[r²SCAN+rVV10] Sr2Hf3S8 [C2/m]: single-crystal elastic constant C11 = 89.7 GPa, single-crystal elastic constant C12 = 28.8 GPa, single-crystal elastic constant C13 = 44.5 GPa, single-crystal elastic constant C22 = 94.7 GPa, single-crystal elastic constant C23 = 49.7 GPa, single-crystal elastic constant C33 = 103 GPa
[r²SCAN] Al3V4W2 [P-1]: single-crystal elastic constant C24 = 0.0 GPa, single-crystal elastic constant C25 = 24.3 GPa, single-crystal elastic constant C26 = -19.2 GPa, single-crystal elastic constant C34 = -1.6 GPa, single-crystal elastic constant C35 = -28.6 GPa, single-crystal elastic constant C36 = 13.0 GPa
[r²SCAN] BaO4SiSr [P2_1/m]: single-crystal elastic constant C11 = 90.5 GPa, single-crystal elastic constant C12 = 32.0 GPa, single-crystal elastic constant C13 = 55.9 GPa, single-crystal elastic constant C22 = 93.6 GPa, single-crystal elastic constant C23 = 49.3 GPa, single-crystal elastic constant C33 = 138 GPa
[r²SCAN+rVV10] Rb2Ge2S5 [C2/c]: single-crystal elastic constant C46 = 0.8 GPa
[r²SCAN+rVV10] C9H6O7Sr [P-1]: single-crystal elastic constant C44 = 4.1 GPa, single-crystal elastic constant C55 = 29.5 GPa, single-crystal elastic constant C66 = 7.7 GPa, single-crystal elastic constant C14 = -2.0 GPa, single-crystal elastic constant C15 = -2.7 GPa, single-crystal elastic constant C16 = -4.2 GPa
[r²SCAN+rVV10] C8H11NO3S2 [P-1]: single-crystal elastic constant C44 = 9.6 GPa, single-crystal elastic constant C55 = 7.2 GPa, single-crystal elastic constant C66 = 2.9 GPa, single-crystal elastic constant C14 = 2.9 GPa, single-crystal elastic constant C15 = 0.4 GPa, single-crystal elastic constant C16 = 1.8 GPa
[r²SCAN+rVV10] Ta3Br7 [Cmce]: single-crystal elastic constant C44 = 17.1 GPa, single-crystal elastic constant C55 = 25.1 GPa, single-crystal elastic constant C66 = 13.9 GPa
[r²SCAN+rVV10] AlBa2Se5Y [P-1]: single-crystal elastic constant C44 = 23.0 GPa, single-crystal elastic constant C55 = 20.5 GPa, single-crystal elastic constant C66 = 27.8 GPa, single-crystal elastic constant C14 = 1.1 GPa, single-crystal elastic constant C15 = -1.3 GPa, single-crystal elastic constant C16 = -8.1 GPa
[r²SCAN] Sr3MgIn2 [P4/mmm]: single-crystal elastic constant C11 = 38.3 GPa, single-crystal elastic constant C12 = 21.5 GPa, single-crystal elastic constant C13 = 21.9 GPa, single-crystal elastic constant C33 = 35.8 GPa, single-crystal elastic constant C44 = 28.7 GPa, single-crystal elastic constant C66 = 26.7 GPa
[r²SCAN] C3Hf2Nb [Immm]: single-crystal elastic constant C44 = 194 GPa, single-crystal elastic constant C55 = 229 GPa, single-crystal elastic constant C66 = 195 GPa
[r²SCAN] Br2O5Sb4 [P2_1/c]: single-crystal elastic constant C44 = 19.6 GPa, single-crystal elastic constant C55 = 19.0 GPa, single-crystal elastic constant C66 = 20.5 GPa, single-crystal elastic constant C15 = -2.6 GPa, single-crystal elastic constant C25 = 5.2 GPa, single-crystal elastic constant C35 = -22.2 GPa
[r²SCAN] Pt6SnY [P4/mmm]: single-crystal elastic constant C11 = 262 GPa, single-crystal elastic constant C12 = 171 GPa, single-crystal elastic constant C13 = 172 GPa, single-crystal elastic constant C33 = 267 GPa, single-crystal elastic constant C44 = 86.8 GPa, single-crystal elastic constant C66 = 83.6 GPa